First-principles data

Calculations on hafnium tantalum vanadium carbide (HfTaV2C4) (C2/m) with PET-MAD-S 1.6 (machine-learned potential) yield a bulk modulus of 240 GPa.